Compound  Space group  Method  Result
K2Li2CeSe4  C2/m  r2SCAN+rVV10  barycentre of the filled part of the Se 4p band referenced to the valence band edge Ev -1.18 eV
Na3CaEu2BiSb2  Amm2  r2SCAN+rVV10  barycentre of the filled part of the Bi 6p band referenced to the valence band edge Ev -2.11 eV; antimony 5s occupation number per atom 1.6; barycentre of the filled part of the Sb 5s band referenced to the valence band edge Ev -9.07 eV; antimony 5p occupation number per atom 4.4; barycentre of the filled part of the Sb 5p band referenced to the valence band edge Ev -2.18 eV
K2CaThS4  P2/m  r2SCAN+rVV10  barycentre of the filled part of the S 3p band referenced to the valence band edge Ev -1.19 eV
LiTl2AgSe4  I-4  r2SCAN+rVV10  barycentre of the filled part of the Se 4p band referenced to the valence band edge Ev -2.21 eV